Calculated properties

orthorhombic TmCuS2 (space group Pnma, orthorhombic) / r2SCAN / highest polar longitudinal frequency 373 cm-1